Calculated properties

HSE06 run on wurtzite GaN (P63mc), Fe on Ga's site next to Sn on Ga's site finished: magnetic moment (q = +1) = 5 Bohr magnetons, magnetic moment (q = 0) = 4 Bohr magnetons